Computed values

crystal; symmetry; case; method; remark; result
akimotoite (MgSiO₃); R3̄, #148; Al substitutional on Si; r2SCAN with HSE06 band edges; further charges may be stable; "zero-phonon line (ZPL) for electron capture at q = 0 6.30 eV; lattice relaxation energy for electron capture by the 0 charge state 1.54 eV; average phonon energy for electron capture in charge state 0 74 meV; lower bound on the electron–phonon coupling strength (Huang–Rhys S) for electron capture at defect charge 0 20.8; classical electron capture barrier for charge state 0 3.68 eV; Eem (radiative e⁻ capture, initial charge 0) 4.76 eV"
Ga5As3S3; Pmm2; electrons; r2SCAN + SOC; -; "Seebeck coefficient α for a doping density of 1e+18/cm³ at 300 K -271 uV/K; Seebeck coefficient α for a doping density of 1e+19/cm³ at 300 K -122 uV/K; Seebeck coefficient α for a doping density of 1e+20/cm³ at 300 K -51 uV/K"
Mo2Fe3B2; Cmmm; -; r²SCAN; -; "Re εr at 633 nm wavelength 2.8; imaginary part of the dielectric function at 633 nm 26"
amorphous TiO₂-HfO₂-Ta₂O₅ (molar ratio 62.3:28.4:9.3); -; -; r2SCAN+rVV10; a learned potential made the glass; "harmonic specific heat at 100 K 0.157 J/g·K; harmonic specific heat at 150 K 0.245 J/g·K; harmonic specific heat at 200 K 0.317 J/g·K; harmonic specific heat at 250 K 0.370 J/g·K; harmonic specific heat at 300 K 0.410 J/g·K; harmonic specific heat at 400 K 0.462 J/g·K"
Nb2GeC MAX phase; P63/mmc; -; r²SCAN; -; cell volume per atom 14.3 A^3/atom
Zr2AgC; R-3m; -; r²SCAN; -; "plasma frequency 3.31 eV; rms electron group velocity at EF 3.48 ×10⁵ m/s; resistivity–mean free path product (ρλ) 17.3 ×10⁻¹⁶ Ω m²; minimum plasma energy ħω_p 2.24 eV; largest principal plasma frequency 3.73 eV; resistivity scaling figure of merit ρλ for the best axis 14.3 ×10⁻¹⁶ Ω m²"
Sn₃Nb₂SSe₉; P3m1, #156; -; TM; doubtful: it includes the strain energy of another functional's geometry; ΔEf -0.59 eV per atom
TbCu₄In; F4̄3m, #216; Y substitutional on Tb, 1 of 4 replaced; PBEsol; -; "electronic DOS in a window of about ±0.4 eV centered on the Fermi energy 0.886 states/eV per atom; spin polarization P close to the Fermi level -81.60 %; M_tot per cell 18.04 Bohr magnetons; maximum site-projected spin moment 5.874 Bohr magnetons"
Co2NiPt; Cmcm; (010) surface; r²SCAN; -; surface energy per unit area 2.11 J/m2
SrAg₂F₈; I422, #97; -; r²SCAN; -; "EFG tensor eigenvalue Vzz for Ag -21.5 ×10²¹ V/m²; electric field gradient asymmetry η at the silver nucleus 0.09; EFG tensor eigenvalue Vzz for Sr -1.00 ×10²¹ V/m²; electric field gradient asymmetry η at the strontium nucleus 0.00; magnitude of e²qQ/h at the Sr site 7.38 MHz; frequency of the uppermost Sr NQR line 1.23 MHz"
Nb₂IrPd₂; Immm, #71; -; r²SCAN; -; g(EF) 0.81 per eV per atom
CdMnBr₄; R3̄m, #166; -; r2SCAN+U+rVV10; -; "DOS effective mass md* of the conduction band 0.20 mₑ; effective conduction band density of states (300 K) 2.3e+18 cm⁻³; separation between the lowest conduction band and the next one of the same spin 1.30 eV; energy offset to the CBM of the other spin channel 0.15 eV; mh* 2.6 mₑ; m*_DOS,h 3.5 mₑ"
a-Hf₀.₉Mg₀.₁O₁.₉/gallium nitride interface; -; -; r²SCAN; a learned potential made the glass; "gate insulator density ρ_ins 8.674 g/cm^3; ion-clamped dielectric constant of the insulator 4.077"
Sr₂AlTaO₆; I4/m, #87; fixed Sr₂AlBiO₆ cell; r²SCAN; doubtful; min. optical phonon freq. at Γ (imag. as negative) 45.06 cm^-1
ZrTi₆Ge₄; R3̄m, #166; -; r²SCAN; -; "plasma frequency 2.96 eV; rms electron group velocity at EF 2.91 ×10⁵ m/s; resistivity–mean free path product (ρλ) 17.2 ×10⁻¹⁶ Ω m²; minimum plasma energy ħω_p 1.31 eV; largest principal plasma frequency 3.50 eV; resistivity scaling figure of merit ρλ for the best axis 12.5 ×10⁻¹⁶ Ω m²"
Y2Cu12Al5; R-3m; -; r²SCAN; -; "plasma frequency 4.15 eV; rms electron group velocity at EF 4.53 ×10⁵ m/s; resistivity–mean free path product (ρλ) 14.3 ×10⁻¹⁶ Ω m²; minimum plasma energy ħω_p 3.84 eV; largest principal plasma frequency 4.30 eV; resistivity scaling figure of merit ρλ for the best axis 13.5 ×10⁻¹⁶ Ω m²"